C3Sn (P-4m2)
functional: TPSS
conventional cell volume: 41.83 Å³
number of atoms in the cell: 4